At the PBE+U level, CsCoAs3O9 in P1 (remark: another spin order may be lower) shows a total magnetic moment of 3.00 μB/formula unit.

According to r2SCAN+rVV10, RuBr2F in Immm (remark: the magnetic order is undecided) has a total magnetic moment per formula unit of 1.0 μB.

According to r2SCAN+rVV10, Th9O10Te8 in I4/mmm has a total spin moment of 0.00 μB/formula unit.

According to BEEF-vdW, Co7Cu in Fm-3m (remark: another spin order may be lower) has a magnetic moment per formula unit of 11.83 μB.

According to PBEsol, MoCoP in P4/nmm has a net moment of 0.00 μB per formula unit.

According to LDA, Ba2PbTaO6 in R-3 has a net moment of 0.00 μB per formula unit.

According to PBE, CdMnSeTe in P3m1 (remark: another spin order may be lower) has a net magnetic moment of 5.00 μB per formula unit.

At the PBEsol level, Ni5Pt4 in I4/mmm shows a total spin moment per formula unit of 4.58 μB.

At the r2SCAN+rVV10 level, Al4SeS3 in P6_3/mmc shows a net magnetic moment of 0.00 μB/formula unit.

At the r2SCAN+rVV10 level, RbKNa2Bi2Si2O7(CO3)2 in P1 shows a total magnetic moment of 0.00 μB per formula unit.

According to r2SCAN, Ni2FeGe in P4/mmm has a net moment of 0.00 μB per formula unit.

According to r2SCAN, Ni2Al in P-3m1 has a magnetic moment per formula unit of 0.00 μB.

At the r2SCAN level, Ru3Si in P4/mmm shows a magnetic moment per formula unit of 0.00 μB.

At the r2SCAN level, Sc3CuIn2 in P4/mmm shows a magnetic moment of 0.44 μB/formula unit.

At the r2SCAN level, Cu2Zn3O4 in P1 shows a total spin moment per formula unit of 0.00 μB.

According to r2SCAN, Hf3Co2Au3 in P4/mmm has a net moment per formula unit of 2.14 μB.

According to r2SCAN+U, Ag2CuNpO6 in C2/m has a net magnetic moment per formula unit of 0.05 μB.

According to r2SCAN, Ta2V3Si in P6_3/mmc has a total magnetic moment of 0.00 μB/formula unit.

According to r2SCAN+U, Ag2GaCrF8 in Cmmm has a magnetic moment of 3.0 μB/formula unit.

According to r2SCAN, V3Mn3O8 in R-3m (remark: another spin order may be lower) has a total spin moment of 20.01 μB per formula unit.

At the r2SCAN level, Zr8AgAl2Bi4N4 in Pm shows a total magnetic moment per formula unit of 0.00 μB.

At the r2SCAN level, Pt4B3 in R3m shows a total magnetic moment of 0.00 μB/formula unit.

According to PBE, Ti7Sb in Im-3m has a total magnetic moment per formula unit of 0.00 μB.

According to r2SCAN, BaCaMg2Nb2N6 in Pmmn has a magnetic moment of 0.00 μB per formula unit.

At the optB88-vdW level, MnIrO4 in P2_1 (remark: another spin order may be lower) shows a net magnetic moment of 2.17 μB per formula unit.

At the r2SCAN+rVV10 level, HfTa2Te6 in C2/m (remark: the magnetic order is undecided) shows a net moment of 0.64 μB/formula unit.

At the r2SCAN level, Mg2Co2Al in Immm shows a magnetic moment of 0.00 μB/formula unit.

At the r2SCAN level, LiLuCl4 in P2/c shows a magnetic moment per formula unit of 0.00 μB.

At the r2SCAN level, TiAs in P6_3/mmc shows a total spin moment of 0.00 μB/formula unit.

According to r2SCAN, Ti2Si5 in P-4m2 has a net magnetic moment of 0.00 μB per formula unit.

At the r2SCAN level, LiBa2B5O10 in P2_1/m shows a net moment of 0.00 μB/formula unit.

According to r2SCAN, CO2 in Pa-3 has a net magnetic moment per formula unit of 0.00 μB.